Simulation summary

Compound & Space group & Theory & Remark & Result \\
\hline
Zr$_{2}$N$_{2}$S & P-3m1, trigonal & r2SCAN+SOC & The undoped crystal's own electrons and holes change the coefficient by 10 μV/K or more up to 10¹⁸ per cm³ at 900 K, and the second set's often at heavier doping and lower temperature too. Those values hang on the gap, and on giving electrons and holes the same relaxation time. r2SCAN usually makes a gap too narrow. HSE06 gives these bands a gap of 1.42 eV & relaxation-time-normalized electrical conductivity of the undoped crystal parallel to the a axis at 600 K 0.00076 ×10¹⁸ per Ω m s; relaxation-time-normalized electrical conductivity of the undoped crystal parallel to the a axis at 900 K 0.025 ×10¹⁸ per Ω m s; intrinsic σ/τ along c at 600 K 0.00060 ×10¹⁸ per Ω m s; intrinsic σ/τ along c at 900 K 0.019 ×10¹⁸ per Ω m s \\
Bi2Ge2S5 & P-3m1 & HSE06+SOC & - & intrinsic σ/τ at 300 K 1.4e-05 ×10¹⁸ per Ω m s; intrinsic σ/τ at 600 K 0.016 ×10¹⁸ per Ω m s; intrinsic σ/τ at 900 K 0.20 ×10¹⁸ per Ω m s \\
half-Heusler LiInGe & F-43m, cubic & r2SCAN+SOC & The undoped crystal's own electrons and holes change the coefficient by 10 μV/K or more up to 10¹⁸ per cm³ at 300 K, up to 10¹⁹ at 600 K and up to 10²⁰ at 900 K, and the second set's often at heavier doping and lower temperature too. Those values, of which some even have their sign reversed, hang on the gap, and on giving electrons and holes the same relaxation time. r2SCAN can close a real gap & intrinsic σ/τ at 300 K 0.35 ×10¹⁸ per Ω m s; intrinsic σ/τ at 600 K 1.4 ×10¹⁸ per Ω m s; intrinsic σ/τ at 900 K 4.6 ×10¹⁸ per Ω m s \\
K$_{2}$TiS$_{3}$ & C2/c, monoclinic & r2SCAN+SOC & - & intrinsic σ/τ at 900 K 0.0022 ×10¹⁸ per Ω m s \\
LaCoAl$_{4}$ & Pmma, orthorhombic & r2SCAN+SOC & The undoped crystal's own electrons and holes change the coefficient by 10 μV/K or more up to 10²⁰ per cm³ at 300 K, up to 10²¹ at 600 K and up to 10²¹ at 900 K, and the second set's often at heavier doping and lower temperature too. Those values, of which some even have their sign reversed, hang on the overlap, and on giving electrons and holes the same relaxation time. HSE06 gives these bands no gap & intrinsic σ/τ at 300 K 59 ×10¹⁸ per Ω m s; intrinsic σ/τ at 600 K 67 ×10¹⁸ per Ω m s; intrinsic σ/τ at 900 K 75 ×10¹⁸ per Ω m s \\
Ba$_{2}$ZnSbN & P2$_{1}$/m, monoclinic & r2SCAN+SOC & The undoped crystal's own electrons and holes change the coefficient by 10 μV/K or more up to 10¹⁸ per cm³ at 600 K and up to 10¹⁹ at 900 K, and the second set's often at heavier doping and lower temperature too. Those values hang on the gap, and on giving electrons and holes the same relaxation time. r2SCAN usually makes a gap too narrow. HSE06 gives these bands a gap of 0.96 eV & intrinsic electrical conductivity in the most conductive direction divided by the relaxation time at 300 K 6.7e-05 ×10¹⁸ per Ω m s; intrinsic electrical conductivity in the most conductive direction divided by the relaxation time at 600 K 0.073 ×10¹⁸ per Ω m s; intrinsic electrical conductivity in the most conductive direction divided by the relaxation time at 900 K 0.92 ×10¹⁸ per Ω m s; σ/τ (no doping, second principal direction, T = 300 K) 1.7e-05 ×10¹⁸ per Ω m s; σ/τ (no doping, second principal direction, T = 600 K) 0.017 ×10¹⁸ per Ω m s; σ/τ (no doping, second principal direction, T = 900 K) 0.20 ×10¹⁸ per Ω m s \\
Ru$_{3}$Al$_{2}$Si$_{3}$ & P-1, triclinic & r2SCAN+SOC & The undoped crystal's own electrons and holes change the coefficient by 10 μV/K or more up to 10¹⁸ per cm³ at 300 K, up to 10¹⁹ at 600 K and up to 10²⁰ at 900 K, and the second set's often at heavier doping and lower temperature too. Those values hang on the gap, and on giving electrons and holes the same relaxation time. HSE06 gives these bands a gap of 0.60 eV & relaxation-time-normalized conductivity at 300 K (undoped, third-highest principal value) 0.014 ×10¹⁸ per Ω m s; relaxation-time-normalized conductivity at 600 K (undoped, third-highest principal value) 0.37 ×10¹⁸ per Ω m s; relaxation-time-normalized conductivity at 900 K (undoped, third-highest principal value) 1.6 ×10¹⁸ per Ω m s \\
In$_{8}$As$_{7}$P & F-43m, cubic & HSE06+SOC & - & intrinsic σ/τ at 300 K 0.00013 ×10¹⁸ per Ω m s; intrinsic σ/τ at 600 K 0.033 ×10¹⁸ per Ω m s; intrinsic σ/τ at 900 K 0.25 ×10¹⁸ per Ω m s \\
Ca$_{2}$Sb$_{2}$O$_{7}$ & Fd-3m, cubic & r2SCAN+SOC & The undoped crystal's own electrons and holes change the coefficient by 10 μV/K or more up to 10¹⁹ per cm³ at 600 K and up to 10²⁰ at 900 K, and the second set's often at heavier doping and lower temperature too. Those values, of which some even have their sign reversed, hang on the gap, and on giving electrons and holes the same relaxation time. r2SCAN usually makes a gap too narrow. HSE06 gives these bands a gap of 1.44 eV & intrinsic σ/τ at 600 K 0.051 ×10¹⁸ per Ω m s; intrinsic σ/τ at 900 K 0.54 ×10¹⁸ per Ω m s \\
Ge$_{4}$Te$_{3}$Se & R3m, rhombohedral & HSE06+SOC & - & intrinsic σ/τ at 300 K 0.0011 ×10¹⁸ per Ω m s; intrinsic σ/τ at 600 K 0.17 ×10¹⁸ per Ω m s; intrinsic σ/τ at 900 K 1.1 ×10¹⁸ per Ω m s \\
ZrGeTe$_{3}$Se & Cmc2$_{1}$, orthorhombic & r2SCAN+SOC & The undoped crystal's own electrons and holes change the coefficient by 10 μV/K or more up to 10¹⁸ per cm³ at 600 K and up to 10¹⁹ at 900 K, and the second set's often at heavier doping and lower temperature too. Those values hang on the gap, and on giving electrons and holes the same relaxation time. r2SCAN usually makes a gap too narrow. HSE06 gives these bands a gap of 0.84 eV & intrinsic σ/τ along c at 300 K 3.4e-05 ×10¹⁸ per Ω m s; intrinsic σ/τ along c at 600 K 0.020 ×10¹⁸ per Ω m s; intrinsic σ/τ along c at 900 K 0.19 ×10¹⁸ per Ω m s \\
Ba$_{3}$CrN$_{3}$ & P6$_{3}$/m, hexagonal & HSE06+SOC & - & relaxation-time-normalized electrical conductivity of the undoped crystal parallel to the a axis at 300 K 2.0 ×10¹⁸ per Ω m s; relaxation-time-normalized electrical conductivity of the undoped crystal parallel to the a axis at 600 K 2.0 ×10¹⁸ per Ω m s; relaxation-time-normalized electrical conductivity of the undoped crystal parallel to the a axis at 900 K 2.1 ×10¹⁸ per Ω m s; intrinsic σ/τ along c at 300 K 99 ×10¹⁸ per Ω m s; intrinsic σ/τ along c at 600 K 100 ×10¹⁸ per Ω m s; intrinsic σ/τ along c at 900 K 100 ×10¹⁸ per Ω m s \\
CaMgSi & Pnma, orthorhombic & r2SCAN+SOC & The undoped crystal's own electrons and holes change the coefficient by 10 μV/K or more up to 10¹⁸ per cm³ at 300 K, up to 10¹⁹ at 600 K and up to 10²⁰ at 900 K, and the second set's often at heavier doping and lower temperature too. Those values, of which some even have their sign reversed, hang on the gap, and on giving electrons and holes the same relaxation time. r2SCAN usually makes a gap too narrow. HSE06 gives these bands a gap of 0.29 eV & relaxation-time-normalized electrical conductivity of the undoped crystal parallel to the a axis at 300 K 0.15 ×10¹⁸ per Ω m s; relaxation-time-normalized electrical conductivity of the undoped crystal parallel to the a axis at 600 K 1.5 ×10¹⁸ per Ω m s; relaxation-time-normalized electrical conductivity of the undoped crystal parallel to the a axis at 900 K 3.8 ×10¹⁸ per Ω m s; relaxation-time-normalized electrical conductivity of the undoped crystal parallel to the b axis at 600 K 1.3 ×10¹⁸ per Ω m s; relaxation-time-normalized electrical conductivity of the undoped crystal parallel to the b axis at 900 K 4.6 ×10¹⁸ per Ω m s \\
Cu$_{2}$InAlTe$_{4}$ & I-4, tetragonal & r2SCAN+SOC & The undoped crystal's own electrons and holes change the coefficient by 10 μV/K or more up to 10¹⁸ per cm³ at 900 K, and the second set's often at heavier doping and lower temperature too. Those values hang on the gap, and on giving electrons and holes the same relaxation time. r2SCAN usually makes a gap too narrow. HSE06 gives these bands a gap of 1.34 eV & intrinsic σ/τ at 600 K 0.0014 ×10¹⁸ per Ω m s; intrinsic σ/τ at 900 K 0.042 ×10¹⁸ per Ω m s \\
Cd$_{2}$ZnO$_{3}$ & Imm2, orthorhombic & HSE06+SOC & - & intrinsic σ/τ at 900 K 0.0041 ×10¹⁸ per Ω m s \\
Ta$_{2}$Ni$_{3}$S$_{8}$ & Pbam, orthorhombic & r2SCAN+SOC & The undoped crystal's own electrons and holes change the coefficient by 10 μV/K or more up to 10¹⁹ per cm³ at 600 K and up to 10²⁰ at 900 K, and the second set's often at heavier doping and lower temperature too. Those values, of which some even have their sign reversed, hang on the gap, and on giving electrons and holes the same relaxation time. r2SCAN usually makes a gap too narrow & relaxation-time-normalized electrical conductivity of the undoped crystal parallel to the a axis at 600 K 0.0081 ×10¹⁸ per Ω m s; relaxation-time-normalized electrical conductivity of the undoped crystal parallel to the a axis at 900 K 0.14 ×10¹⁸ per Ω m s; relaxation-time-normalized electrical conductivity of the undoped crystal parallel to the b axis at 600 K 0.0055 ×10¹⁸ per Ω m s; relaxation-time-normalized electrical conductivity of the undoped crystal parallel to the b axis at 900 K 0.086 ×10¹⁸ per Ω m s; intrinsic σ/τ along c at 600 K 0.040 ×10¹⁸ per Ω m s; intrinsic σ/τ along c at 900 K 0.61 ×10¹⁸ per Ω m s \\